Simulation summary

r²SCAN+rVV10 gives CrW₃S₈ (space group #187) (temperature: 300 K) a 50% thermal conductivity accumulation frequency at 100 nm grain size of 113 cm⁻¹ and a 90% thermal conductivity accumulation frequency at 100 nm grain size of 161 cm⁻¹. r²SCAN+rVV10 gives AuTe₂S (space group #2) (temperature: 300 K) a 50% thermal conductivity accumulation frequency at 100 nm grain size of 30 cm⁻¹ and a 90% thermal conductivity accumulation frequency at 100 nm grain size of 78 cm⁻¹. r²SCAN+rVV10 predicts that Cs₂CuNbSe₄ (space group #70) (temperature: 300 K) has a 50% thermal conductivity accumulation frequency at 100 nm grain size of 33 cm⁻¹ and a 90% thermal conductivity accumulation frequency at 100 nm grain size of 107 cm⁻¹. r²SCAN predicts that Ag2CdSiSe2S2 (space group C2) (at 300 K) has a 50% thermal conductivity accumulation frequency at 100 nm grain size of 29 cm⁻¹ and a 90% thermal conductivity accumulation frequency at 100 nm grain size of 99 cm⁻¹. r²SCAN predicts that ThNF (space group #166) (temperature: 600 K) has a 50% thermal conductivity accumulation frequency at 100 nm grain size of 81 cm⁻¹ and a 90% thermal conductivity accumulation frequency at 100 nm grain size of 266 cm⁻¹. r²SCAN gives Zn₂GaPN₄ (space group #82) (temperature: 600 K) a 50% thermal conductivity accumulation frequency at 100 nm grain size of 102 cm⁻¹ and a 90% thermal conductivity accumulation frequency at 100 nm grain size of 179 cm⁻¹. r²SCAN gives Ca3Cr3N5 (space group P-1) (at 300 K) a 50% thermal conductivity accumulation frequency at 100 nm grain size of 67 cm⁻¹ and a 90% thermal conductivity accumulation frequency at 100 nm grain size of 214 cm⁻¹. r²SCAN gives AgPtF6 (space group P-1) (at 300 K) a 50% thermal conductivity accumulation frequency at 100 nm grain size of 47 cm⁻¹ and a 90% thermal conductivity accumulation frequency at 100 nm grain size of 198 cm⁻¹. r²SCAN predicts that RbScO2 (space group R-3m) (at 300 K) has a 50% thermal conductivity accumulation frequency at 100 nm grain size of 122 cm⁻¹ and a 90% thermal conductivity accumulation frequency at 100 nm grain size of 317 cm⁻¹. r²SCAN predicts that NbIrSn (space group F-43m) (at 600 K) has a 50% thermal conductivity accumulation frequency at 100 nm grain size of 88 cm⁻¹ and a 90% thermal conductivity accumulation frequency at 100 nm grain size of 182 cm⁻¹. r²SCAN+rVV10 predicts that Ba₃LaBiS₆ (space group #167) (temperature: 300 K) has a 50% thermal conductivity accumulation frequency at 100 nm grain size of 45 cm⁻¹ and a 90% thermal conductivity accumulation frequency at 100 nm grain size of 132 cm⁻¹. r²SCAN gives CaGd₂O₄ (space group #227) (temperature: 600 K) a 50% thermal conductivity accumulation frequency at 100 nm grain size of 64 cm⁻¹ and a 90% thermal conductivity accumulation frequency at 100 nm grain size of 125 cm⁻¹. r²SCAN gives ZnSeO₄ (space group #63) (temperature: 600 K) a 50% thermal conductivity accumulation frequency at 100 nm grain size of 75 cm⁻¹ and a 90% thermal conductivity accumulation frequency at 100 nm grain size of 264 cm⁻¹. r²SCAN predicts that Cu₂Ga₂TeS₃ (space group #5) (temperature: 600 K) has a 50% thermal conductivity accumulation frequency at 100 nm grain size of 45 cm⁻¹ and a 90% thermal conductivity accumulation frequency at 100 nm grain size of 90 cm⁻¹. r²SCAN predicts that NbP₂O₇ (space group #4) (temperature: 300 K) has a 50% thermal conductivity accumulation frequency at 100 nm grain size of 68 cm⁻¹ and a 90% thermal conductivity accumulation frequency at 100 nm grain size of 231 cm⁻¹. r²SCAN predicts that Zn₂BeO₃ (space group #44) (temperature: 600 K) has a 50% thermal conductivity accumulation frequency at 100 nm grain size of 106 cm⁻¹ and a 90% thermal conductivity accumulation frequency at 100 nm grain size of 375 cm⁻¹.